Calculated properties

| Crystal | Space group | Theory | Conventional cell volume (80 atoms) [Å³] |
|---|---|---|---|
| K6Ni5Mn6O23 | P-1 | r2SCAN+U | 1010 |